Task: estimate the PBEsol with spin–orbit coupling result for SrPdSn3 (space group I4mm).
Answer: superconducting gap parameter Δ 0.024 meV, London penetration depth λ_L 53 nm, superconducting coherence length 4600 nm, renormalized Sommerfeld coefficient γ_0(1 + λ_ep) 5.6 mJ/(K² mol of formula units), total density of states at E_F (spin up + spin down) 0.34 per eV per atom and free-carrier plasma frequency 4.4 eV

Q: What does r²SCAN give for the (010) facet of Ti2GaSi3 (space group Amm2) (t_film = 3.6 Å)?
A: The surface formation energy is 2.02 J m-2.

Task: estimate the r²SCAN result for Ti3V3Sb2 (space group R32).
Answer: 3d-projected local density of states at the Fermi level per eV per titanium atom 1.33, 3d-projected local density of states at the Fermi level per eV per vanadium atom 1.22, 5s-projected local density of states at the Fermi level per eV per antimony atom 0.011 and 5p-projected local density of states at the Fermi level per eV per antimony atom 0.094

Task: estimate the r²SCAN+D3(BJ)-ATM result for ScAuO2 (space group P63/mmc).
Answer: calculated min. direct gap 2.335 eV

Q: What does r²SCAN give for AlCr2Se4 (space group Fd-3m)?
A: The real part of the dielectric function at 633 nm is 7.5 and the imaginary relative permittivity (2nk) at 633 nm is 3.8.

Q: What does r²SCAN+rVV10 give for Au3SnBi2 (space group Cmcm)?
A: The bulk modulus K is 91 GPa.

Q: What does r²SCAN give for a film of PdSn4 on Ge(110)?
A: The interface energy per unit area is 0.77 J m-2.

Q: What does GGA-PBEsol give for Hg3ZnS2Se2 (space group Cmm2)?
A: The ΔE_f is -0.34 eV per atom.

Q: What does r²SCAN with HSE06 band edges give for interstitial O in Ba2SrTeO6 (space group R-3)?
A: The photoluminescence linewidth at 300 K for recombination of a valence-band hole with the defect in charge state -2 is 0.58 eV.

Task: estimate the r²SCAN+rVV10 result for BaCa5Te6 (space group C2/m).
Answer: B/G ratio 1.59, longitudinal sound velocity 4.01 km s⁻¹, transverse acoustic velocity 2.34 km s⁻¹, Debye velocity 2.60 km s⁻¹, Θ_D 239 K and minimum lattice thermal conductivity 0.46 W m⁻¹ K⁻¹

Task: estimate the r²SCAN result for Mg2ZnIn (space group I4/mmm).
Answer: real part of the dielectric function at 633 nm -22 and imaginary relative permittivity (2nk) at 633 nm 29

Q: What does AM05 give for B19 TiPd?
A: The ΔE_f is -0.56 eV per atom.

Q: What does r²SCAN give for TlReF6 (space group C2/m)?
A: The VBM offset between the two spin channels is 2.15 eV and the E_CBM(opposite spin) − E_CBM is 0.83 eV.

Q: What does PET-OMat-S (machine-learned potential) give for AgRhPt2Al4 (space group P4mm) (remark: without LO-TO splitting)?
A: The highest optical phonon frequency at Γ is 349 cm⁻¹.

Q: What does r²SCAN give for YFePt6 (space group P4/mmm)?
A: The occupation n_4d per Y atom is 2.2, the Y 4d-band center vs. E_F (occupied states) is -3.42 eV, the occupation n_3d per Fe atom is 6.3, the Fe 3d-band center vs. E_F (occupied states) is -4.30 eV, the occupation n_5d per Pt atom is 9.0 and the Pt 5d-band center vs. E_F (occupied states) is -3.35 eV.

Task: estimate the r²SCAN result for La5In4Al (space group P4/mmm).
Answer: ρλ product along the least favorable axis 47.8 ×10⁻¹⁶ Ω m²

Q: What does PET-OMAD-S (machine-learned potential) give for TiSe (space group P63/mmc) (-1% uniaxial strain along [0001])?
A: The wavenumber of the lowest-lying optical phonon at the Brillouin zone centre (negative if imaginary) is 178.9 cm⁻¹.

Task: estimate the r²SCAN+rVV10 with HSE06 band edges result for a film of P31c Si3N4(10-10) on P4/nmm SnO(001).
Answer: ΔE_v (Si3N4 relative to SnO) -1.77 eV and ΔE_c (Si3N4 relative to SnO) 4.13 eV

Task: estimate the GGA-PBEsol result for the Ge_Si defect (next to 6 Ti and 3 Zr) in ZrTiSi (space group P31m) (site fraction 1/9).
Answer: near-Fermi-level density of states (DOS, window half-width ≈ 0.4 eV) 0.793 states/eV per atom

Q: What does r²SCAN give for LiMgPdF6 (space group P42nm)?
A: The conduction-band effective mass is 2.70 m₀.

Task: estimate the GGA-PBEsol result for SrGeF6 (space group R-3m).
Answer: volume per atom 12.5 A^3/atom

Q: What does SCAN+rVV10 give for LaAgCuAl3 (space group P-6m2) (in the unit cell of LaAgCuZn3)?
A: The calculated band gap is 0.00 eV.

Task: estimate the r²SCAN result for ZrPt5Co2 (space group I4/mmm) (spin polarization neglected).
Answer: volume per atom 14.6 A^3/atom

Q: What does BEEF-vdW give for BaLu3 (space group P4/mmm)?
A: The near-Fermi-level density of states (DOS, window half-width ≈ 0.2 eV) is 1.736 states/eV per atom, the average v_F is 2.237 10⁵ m/s, the Hill-averaged shear modulus G_H is 13.98 GPa, the Hill Young's modulus E_H is 35.97 GPa, the single-crystal elastic constant C11 is 58.67 GPa and the single-crystal elastic constant C12 is 1.94 GPa.